{"compound": "Cd4SnTe5", "space_group": "R-3m, No. 166", "method": "SOGGA", "unit-cell volume (hexagonal axes) [Å³]": 818.0, "number of atoms in the cell": 30, "volume per atom [Å³]": 27.27}
{"compound": "Cd2HgZnS4", "space_group": "P3m1, No. 156", "method": "Stillinger-Weber (force field)", "unit cell volume (8 atoms) [Å³]": 188.1}